{"compound": "In2ZrS3", "space_group": "P21/m", "method": "r²SCAN+rVV10", "conventional cell volume (12 atoms) [Å³]": 294.0}
{"compound": "rutile GeO₂", "method": "SG4", "unit cell volume (Z = 2) [Å³]": 56.41, "volume per atom [Å³]": 9.401}
{"compound": "Ge1 La1 Sc1", "space_group": "I4/mmm", "method": "r2SCAN", "unit cell volume (12 atoms) [Å³]": 312.8, "volume per atom [Å³]": 26.07}
{"compound": "wurtzite InP", "method": "PET-OMAD-S (machine-learned potential)", "cell volume (4 atoms) [Å³]": 101.7}
{"compound": "RuNbN2", "space_group": "P-6m2", "method": "AM05", "volume of the unit cell (4 atoms) [Å³]": 41.06}
{"compound": "Br6 Cr1 Rh1", "space_group": "C2", "method": "r²SCAN+U+rVV10", "conventional cell volume [Å³]": 420.0, "number of atoms in the cell": 16}
{"compound": "C1 Ga1 Nb3", "space_group": "Cmcm", "method": "PBEsol", "volume of the conventional unit cell (Z = 4) [Å³]": 291.1}
{"compound": "Ti3C", "space_group": "Pnma", "method": "PBEsol", "cell volume V [Å³]": 207.3, "number of formula units Z": 4}
{"compound": "Cd1 Mg1 Se2", "space_group": "P3m1", "method": "PBEsol", "cell volume [Å³]": 108.8, "number of atoms in the cell": 4}
{"compound": "TiTaCoAl3", "space_group": "Amm2", "method": "vdW-DF-cx", "cell volume [Å³]": 177.3, "number of atoms in the cell": 12}
{"compound": "NiB", "space_group": "Cmcm", "method": "TM", "volume of the conventional unit cell (8 atoms) [Å³]": 62.72, "volume per atom [Å³]": 7.840}
{"compound": "zinc-blende SnC", "space_group": "F-43m", "method": "CHGNet 0.3.0 (machine-learned potential)", "unit cell volume (8 atoms) [Å³]": 131.7}